Simulation summary

| Compound | Space group | Method | Cell volume V (hexagonal axes, Z = 3) [Å³] |
|---|---|---|---|
| PtAu3 | R-3m | r2SCAN | 202.7 |